{"formula": "GeOF2", "sg": "C2/m", "xc": "r2SCAN+rVV10", "hole mass (along c) [m_e]": 5.0, "hole mass (along b) [m_e]": 6.0}
{"formula": "Ca2NdBiO6", "sg": "R3", "xc": "r²SCAN", "hole mass (in the ab plane) [m_e]": 7.3, "hole mass (along c) [m_e]": 6.5}
{"formula": "HoErCBr2", "sg": "P3m1", "xc": "r2SCAN+rVV10", "hole mass (in the ab plane) [m_e]": 1.2, "hole mass (along c) [m_e]": 21}
{"formula": "monoclinic C11H8Cl2N2OZn", "sg": "C2/c, no. 15", "xc": "r2SCAN+rVV10", "hole mass (at 4° from c) [m_e]": 2.5, "hole mass (along b) [m_e]": 4.9, "hole mass (at 4° from the normal to the bc plane) [m_e]": 13}
{"formula": "tetragonal AgF4Y", "sg": "I4_1/amd, no. 141", "xc": "r²SCAN", "hole mass (in the ab plane) [m_e]": 8.2, "hole mass (along c) [m_e]": 20}
{"formula": "rhombohedral Cu3STaTe3", "sg": "R3m, no. 160", "xc": "r2SCAN+rVV10", "hole mass (in the ab plane) [m_e]": 0.36, "hole mass (along c) [m_e]": 0.77}
{"formula": "tetragonal F9Sr4", "sg": "I4/mmm, no. 139", "xc": "r²SCAN", "hole mass (in the ab plane) [m_e]": 14, "hole mass (along c) [m_e]": 1.5}
{"formula": "Na5PuS5", "sg": "C2/m", "xc": "r²SCAN", "hole mass (along b) [m_e]": 4.0, "hole mass (at 13° from [10−1]) [m_e]": 5.8, "hole mass (at 16° from [101]) [m_e]": 9.7}
{"formula": "monoclinic CoMgMnO4", "sg": "P2/m, no. 10", "xc": "r2SCAN+U", "hole mass (along b) [m_e]": 5.5, "hole mass (along a) [m_e]": 9.2}
{"formula": "PdO2", "sg": "P-3m1", "xc": "r2SCAN+rVV10", "hole mass (in the ab plane) [m_e]": 2.9, "hole mass (along c) [m_e]": 4.6}
{"formula": "triclinic F4O2Rh", "sg": "P-1, no. 2", "xc": "r2SCAN+rVV10", "hole mass (at 3° from [10−1]) [m_e]": 1.5, "hole mass (at 9° from the normal to the ac plane) [m_e]": 31}
{"formula": "monoclinic Cl4CoPd", "sg": "C2/c, no. 15", "xc": "r2SCAN+U+rVV10", "hole mass (at 8° from the normal to the ab plane) [m_e]": 4.2, "hole mass (at 8° from a) [m_e]": 19, "hole mass (along b) [m_e]": 48}
{"formula": "monoclinic AlCrO8W2", "sg": "P2/c, no. 13", "xc": "r2SCAN+U", "hole mass (at 21° from the normal to the bc plane) [m_e]": 10, "hole mass (along b) [m_e]": 19, "hole mass (at 2° from [10−1]) [m_e]": 28}
{"formula": "In4Sn3O12", "sg": "P1", "xc": "r²SCAN", "hole mass (at 12° from b) [m_e]": 14, "hole mass (at 4° from the normal to the bc plane) [m_e]": 21, "hole mass (at 5° from c) [m_e]": 30}
{"formula": "tetragonal KTbTe4", "sg": "P4/nbm, no. 125", "xc": "r2SCAN+rVV10", "hole mass (in the ab plane) [m_e]": 0.26, "hole mass (along c) [m_e]": 19}
{"formula": "triclinic C6H3ONCl4", "sg": "P-1, no. 2", "xc": "r2SCAN+rVV10", "hole mass (at 3° from a) [m_e]": 2.1, "hole mass (at 3° from the normal to the ab plane) [m_e]": 11}